- EuV₂PoO₈ (I4̄m2, #119): DFT (r2SCAN) Eu local moment 6.38 μ_B
- Sc3Co2Cu (P4/mmm): DFT (r2SCAN) Co local moment 1.30 μ_B
- K₂Ce₂HfS₆ (C2/m, #12): r²SCAN+rVV10 Ce local moment 0.99 μ_B
- ZnMoF₆ (C2/m, #12): r²SCAN+U Mo local moment 1.10 μ_B
- Li₂ScNpCl₈ (P2/m, #10): r²SCAN+rVV10 Np local moment 3.63 μ_B
- Ni3CoF8 (C222): r²SCAN+U Co local moment 2.64 μ_B
- quadruple perovskite EuCu₃Fe₄O₁₂: r²SCAN+U O local moment 0.00 μ_B
- Ba2YbCmO6 (Fm-3m): DFT (r2SCAN) Yb local moment -0.98 μ_B, local magnetic moment on Cm 5.10 μ_B, O local moment -0.13 μ_B
- KZnPuCl₆ (P3̄1c, #163): r²SCAN+rVV10 Pu local moment 4.71 μ_B
- Ba₂Ag₂US₅ (C2/m, #12): r²SCAN+rVV10 U local moment 1.93 μ_B
- Rb2PaNpTe4 (P2/m): r²SCAN+rVV10 Pa local moment 1.47 μ_B, Np local moment 3.92 μ_B
- SrCoGe₂ (R3̄m, #166): DFT (r2SCAN) Co local moment 1.01 μ_B
- Ni₂Pd₆Cu₃ (P1̄, #2): DFT (r2SCAN) Ni local moment 1.11 μ_B
- HfCoPt₆ (P4/mmm, #123): DFT (r2SCAN) Co local moment 2.40 μ_B
- CaVO₃ (P1̄, #2): r²SCAN+U V local moment 0.78 μ_B
- Am₃O₃S (R3̄, #148): DFT (r2SCAN) Am local moment 5.56 μ_B, O local moment -0.08 μ_B, S local moment -0.07 μ_B
- Ni₅Ir (Amm2, #38): DFT (r2SCAN) Ir local moment 0.73 μ_B
- Cs₂BaNpF₈ (I4̄m2, #119): DFT (r2SCAN) Np local moment 2.66 μ_B
- SrRh₂Ga₂B (P4/mmm, #123): DFT (r2SCAN) Rh local moment 0.13 μ_B
- Hf3Mn2Co7 (R-3m): DFT (r2SCAN) Mn local moment 3.10 μ_B
- HfVMn (Imma, #74): DFT (r2SCAN) Hf local moment -0.38 μ_B, V local moment -1.40 μ_B, Mn local moment 2.66 μ_B
- Cs₃PaNp₂Te₆ (C2/m, #12): r²SCAN+rVV10 Pa local moment 1.44 μ_B, Np local moment 3.92 μ_B
- Ba₂NiPt₄Sn₃ (P4̄m2, #115): DFT (r2SCAN) Ni local moment 0.99 μ_B
- CsK2TiBr6 (P1): r²SCAN+U+rVV10 Ti local moment 0.89 μ_B
- MgTaFe₄ (F4̄3m, #216): DFT (r2SCAN) Mg local moment -0.14 μ_B, Ta local moment -0.91 μ_B, Fe local moment 2.29 μ_B
- YMn₃B₂ (P6/mmm, #191): DFT (r2SCAN) Y local moment -0.21 μ_B, Mn local moment 2.39 μ_B, B local moment -0.24 μ_B
- Yb₂CoRuO₆ (P1̄, #2): r²SCAN+U Yb local moment 0.68 μ_B, Co local moment -2.51 μ_B, Ru local moment 1.36 μ_B
- CaCuNpSe3 (Cmcm): DFT (r2SCAN) Np local moment 3.73 μ_B
- Li₂RhF₆ (P4₂/mnm, #136): DFT (r2SCAN) Rh local moment 0.58 μ_B
- ZrFe₄Al (F4̄3m, #216): DFT (r2SCAN) Zr local moment -0.64 μ_B, Fe local moment 2.30 μ_B, Al local moment -0.16 μ_B
- Mg2ScUO6 (R3): r²SCAN+U U local moment 0.91 μ_B
- TiNi₁₄Sn (P4/mmm, #123): DFT (r2SCAN) Ti local moment -0.21 μ_B